GGA-PBE gives ordered Ga₀.₂₅Sc₀.₇₅N (Cm) a unit cell volume of 210.6 Å³, a number of atoms in the cell of 16 and a volume per atom of 13.16 Å³.
HSE06 gives WAs (Cmcm) a unit cell volume (Z = 12) of 375.2 Å³.